First-principles data

According to r²SCAN, Ba3AlN3 in P63/m, No. 176 (at 600 K) has a κ_L ∥ a (within one 100 nm grain) of 0.86 W/m·K, a phonon thermal conductivity in the b direction inside one 100 nm grain of 0.86 W/m·K and a c-axis lattice thermal conductivity of a single 100 nm grain of 1.6 W/m·K. According to r2SCAN+U, ZnNi3O7 in R-3, No. 148 (at 600 K) has a κ_L ∥ a (within one 100 nm grain) of 11 W/m·K, a phonon thermal conductivity in the b direction inside one 100 nm grain of 11 W/m·K and a c-axis lattice thermal conductivity of a single 100 nm grain of 2.1 W/m·K. According to r²SCAN, FePt3O8 in P63mc, No. 186 (at 300 K) has a κ_L ∥ a (within one 100 nm grain) of 11 W/m·K, a phonon thermal conductivity in the b direction inside one 100 nm grain of 11 W/m·K and a c-axis lattice thermal conductivity of a single 100 nm grain of 3.5 W/m·K. According to r2SCAN+U, BaMnB2O5 in P21/c, No. 14 (at 300 K) has a κ_L ∥ a (within one 100 nm grain) of 1.8 W/m·K, a phonon thermal conductivity in the b direction inside one 100 nm grain of 1.8 W/m·K and a c-axis lattice thermal conductivity of a single 100 nm grain of 1.8 W/m·K. According to r2SCAN+rVV10, BaAgScSe3 in Cmcm, No. 63 (at 300 K) has a κ_L ∥ a (within one 100 nm grain) of 1.6 W/m·K, a phonon thermal conductivity in the b direction inside one 100 nm grain of 0.82 W/m·K and a c-axis lattice thermal conductivity of a single 100 nm grain of 1.1 W/m·K. At the r²SCAN level, Sr3CdIrO6 in R-3c, No. 167 (at 300 K) shows a κ_L ∥ a (within one 100 nm grain) of 2.6 W/m·K, a phonon thermal conductivity in the b direction inside one 100 nm grain of 2.6 W/m·K and a c-axis lattice thermal conductivity of a single 100 nm grain of 4.1 W/m·K. According to r2SCAN+rVV10, AgMnInTe3 in Cm (at 300 K) has a κ_L ∥ a (within one 100 nm grain) of 0.95 W/m·K, a phonon thermal conductivity in the b direction inside one 100 nm grain of 1.4 W/m·K and a c-axis lattice thermal conductivity of a single 100 nm grain of 0.88 W/m·K. At the r²SCAN level, RbCr3S5 in C2/m (at 300 K) shows a κ_L ∥ a (within one 100 nm grain) of 1.7 W/m·K, a phonon thermal conductivity in the b direction inside one 100 nm grain of 8.4 W/m·K and a c-axis lattice thermal conductivity of a single 100 nm grain of 2.8 W/m·K.